compound, symmetry, theory, result
LiNi5CoO8, #71, r²SCAN+U, unit-cell volume (30 atoms) 275.7 Å³; volume per atom 9.190 Å³
KTiCl3, C2/m, r²SCAN+U, conventional cell volume (Z = 4) 527.8 Å³; volume per atom 26.39 Å³